Simulation summary

At the r²SCAN level, SrMgAu11 (C2/m) shows an energy of formation of -0.32 eV/atom.

According to r²SCAN+rVV10, a Te₂O₅(001)/NiWO₄(120) junction has a work of separation of 0.88 J/m², a shortest distance across of 1.96 Å and an interface dipole of -0.38 eV.

According to r²SCAN+rVV10 with HSE06 band edges, substitutional Li on the Cd site (Li_{Cd}) in CdInPS (R3m) (remark: further charges may be stable) has a zero phonon line (electron capture at charge 0) of 1.30 eV, a relaxation energy (electron capture at charge 0) of 0.57 eV, a mean phonon energy (electron capture at charge 0) of 23 meV, a lower bound on the Huang Rhys factor (electron capture at charge 0) of 24.5, a classical barrier to nonradiative capture (electron capture at charge 0) of 0.24 eV and an emission peak if radiative (electron capture at charge 0) of 0.74 eV.

At the r²SCAN level, Ba₃PdAg (Cmcm) shows a wavelength (dip in reflectance) of 420 nm and a reflectance (dip in reflectance) of 30 %.

At the vdW-DF-C09 level, substitutional Ba on the Rb site (Ba_{Rb}) in Rb₂RhF₆ (P3̄m1) (substituted fraction x = 1/6) shows a net spin moment of the cell of 2 μB and a largest spin moment on one atom of 0.447 μB.

At the r²SCAN level, ordered Co₃Ge₀.₅Si₀.₅ (P4/mmm) shows a field gradient Vzz (Ge) of 0.18 ×10²¹ V/m², a field gradient's asymmetry (Ge) of 0.00, a quadrupole coupling size (Ge) of 0.839 MHz, a highest NQR line (Ge) of 0.140 MHz and a field gradient Vzz (Si) of 0.00 ×10²¹ V/m².

At the r²SCAN with HSE06 band edges level, substitutional C on the O site (C_{O}) in barium digermanate (Cmce) (at (0, 0.17, 0.4), Wyckoff 8f, defect E_form minimized over allowed chemical potentials) shows a formation energy with Fermi level at valence band top (charge +2) of -0.06 eV.

At the r²SCAN level, CaAu₃Sn₂ (C2/m) shows a nearest neighbours (Au–Sn) of 2.69 Å and a nearest neighbours (Ca–Au) of 3.18 Å.